Cu₂HgSnSSe₃ (No. 8) | HSE06 hybrid DFT | volume of the unit cell: 384.3 Å³ | number of atoms in the cell: 16 | volume per atom: 24.02 Å³
TlNiCl₃ (No. 62) | r2SCAN+U+rVV10 | unit-cell volume: 458.2 Å³ | number of formula units Z: 4 | volume per atom: 22.91 Å³
Rb₃Y₂UTe₆ (No. 12) | r2SCAN+rVV10 | volume of the unit cell (Z = 2): 901.9 Å³
rock-salt HfC (No. 225) | MS2 | unit cell volume (Z = 4): 98.84 Å³ | volume per atom: 12.36 Å³
TiW₂NiSi₄ (No. 6) | DFT (PBEsol) | unit cell volume (8 atoms): 108.2 Å³
K2TaNbO6 (R3m) | DFT (PBE) | volume of the unit cell (hexagonal axes, 30 atoms): 397.1 Å³ | volume per atom: 13.24 Å³
SiCl₄ (No. 217) | DFT-LDA | cell volume (10 atoms): 289.9 Å³ | volume per atom: 28.99 Å³
BiI (No. 221) | r2SCAN+D3(BJ) | cell volume (Z = 1): 64.46 Å³
AsTaO₄ (No. 65) | DFT (PBEsol) | volume of the unit cell (Z = 2): 144.0 Å³ | volume per atom: 12.00 Å³
Sc₃Mg₄Al (No. 71) | r2SCAN meta-GGA | unit-cell volume: 350.2 Å³ | number of atoms in the cell: 16 | volume per atom: 21.89 Å³
ordered CsSnCl₁.₅Br₁.₅ (No. 25) | PET-OMAD-S (machine-learned potential) | unit cell volume: 358.3 Å³ | number of atoms in the cell: 10
(C₄H₈O₂)(Br₂) (No. 12) | r2SCAN+rVV10 | conventional cell volume (32 atoms): 339.5 Å³
Sc₆SnSi₂Se₃ (No. 12) | r2SCAN meta-GGA | volume of the conventional unit cell: 515.3 Å³ | number of formula units Z: 2 | volume per atom: 21.47 Å³
LaAuZnSb₂ (No. 156) | r2SCAN+D3(BJ)-ATM | unit cell volume (Z = 1): 137.3 Å³
Sr3Zn4Ga4 (Immm) | r2SCAN meta-GGA | unit cell volume (Z = 2): 502.0 Å³ | volume per atom: 22.82 Å³
YAu₄In (No. 65) | SOGGA11 | volume of the conventional unit cell (12 atoms): 239.0 Å³
Ti₂CuPt₂ (No. 42) | EAM (force field) | cell volume V (Z = 4): 300.8 Å³
BeCd₂Se₃ (No. 156) | PET-OMat-S (machine-learned potential) | volume of the unit cell (12 atoms): 306.1 Å³
AcMg₄In₂ (No. 166) | r2SCAN meta-GGA | cell volume (hexagonal axes, 21 atoms): 554.4 Å³
ZnNiO₂ (No. 47) | rigid-ion Morse (force field) | volume of the conventional unit cell: 36.50 Å³ | number of formula units Z: 1 | volume per atom: 9.124 Å³
ordered WIn₀.₅Ga₀.₅O₄ (No. 44) | DFT (PBEsol) | unit cell volume (24 atoms): 272.0 Å³ | volume per atom: 11.33 Å³
hcp Tc | SevenNet-l3i5 (machine-learned potential) | volume of the unit cell (2 atoms): 29.20 Å³
Br (No. 64) | r2SCAN+D3(BJ) | unit cell volume: 249.9 Å³ | number of atoms in the cell: 8
BaV₂O₆ (No. 12) | DFT (PBEsol) | unit cell volume (Z = 2): 321.8 Å³ | volume per atom: 17.88 Å³
RbSc(SeO₃)₂ (No. 186) | DFT (PBE) | cell volume: 357.0 Å³ | number of atoms in the cell: 20 | volume per atom: 17.85 Å³
Sr₂GaGeSe₅ (No. 36) | r2SCAN+rVV10 | unit cell volume: 919.1 Å³ | number of formula units Z: 4
Al₇P₃As₂Sb₂ (No. 160) | PET-OMat-S (machine-learned potential) | conventional cell volume (hexagonal axes): 1011 Å³ | number of formula units Z: 3
CdHg₂Zn₂Te₅ (No. 5) | HSE06 hybrid DFT | cell volume: 652.4 Å³ | number of formula units Z: 2 | volume per atom: 32.62 Å³
LaOsSi₂ (No. 11) | r2SCAN meta-GGA | unit-cell volume (8 atoms): 154.4 Å³
CsCo₂Se₂ (No. 139) | r2SCAN meta-GGA | unit cell volume (10 atoms): 233.7 Å³
Cs₂Au₂SnS₄ (No. 70) | DFT (PBE) | unit cell volume: 2398 Å³ | number of atoms in the cell: 72
CuAuTe (C2/m) | r2SCAN+rVV10 | unit cell volume (Z = 4): 257.0 Å³